Calculated properties

We ran DFT (r2SCAN) on elpasolite YKRb₂F₆ (Fm3̄m) and found that its density is 3.39 g/cm³, its energy above competing phases is 37 meV/atom and its cohesive energy is 4.72 eV/atom.

We ran hybrid DFT (HSE06) on orthorhombic RbLuW₂O₈ (rubidium lutetium tungsten oxide) (Pbcn) and found that its formation energy is -2.55 eV/atom.